Q: What does DFT (r2SCAN) give for Co4Zr5 (space group C2/m, no. 12)?
A: The NN Co–Co separation is 2.35 Å and the Zr–Co nearest-neighbor distance is 2.50 Å.